{"compound": "CsAgYCl5", "space_group": "C2/c", "method": "r2SCAN+rVV10", "Vzz at the Cs nucleus [×10²¹ V/m²]": -5.78, "quadrupole asymmetry parameter for cesium": 0.93, "Cs quadrupolar coupling constant CQ (absolute value) [MHz]": 0.479, "highest-frequency Cs NQR line [MHz]": 0.093, "Vzz at the Ag nucleus [×10²¹ V/m²]": 4.79, "quadrupole asymmetry parameter for silver": 0.83}
{"compound": "TbB12", "space_group": "Fm-3m", "method": "r2SCAN", "Vzz at the Tb nucleus [×10²¹ V/m²]": 0.00, "Vzz at the B nucleus [×10²¹ V/m²]": 1.12, "quadrupole asymmetry parameter for boron": 0.91, "B quadrupolar coupling constant CQ (absolute value) [MHz]": 1.10, "highest-frequency B NQR line [MHz]": 0.620}
{"compound": "K2Pt(SeO3)2", "space_group": "C2/m", "method": "r2SCAN+rVV10", "Vzz at the K nucleus [×10²¹ V/m²]": 1.98, "quadrupole asymmetry parameter for potassium": 0.39, "K quadrupolar coupling constant CQ (absolute value) [MHz]": 2.88, "highest-frequency K NQR line [MHz]": 1.48, "Vzz at the Se nucleus [×10²¹ V/m²]": -35.7, "quadrupole asymmetry parameter for selenium": 0.00}
{"compound": "Y3Ag2Ga4", "space_group": "C2/m", "method": "r2SCAN", "Vzz at the Ag nucleus [×10²¹ V/m²]": 14.6, "quadrupole asymmetry parameter for silver": 0.08}